Formula; Space group; Method; Volume [Å3/atom]
Sr2AmRuO6; No. 14; r2SCAN; 13.9